DFT results

Compound & Space group & Method & Atomic volume [Å³ per atom] \\
\hline
B$_2$NiO$_6$V & #2 & r²SCAN+U & 8.8 \\